β-IrTi [Pm-3m]; r2SCAN; unit cell volume (2 atoms): 30.01 Å³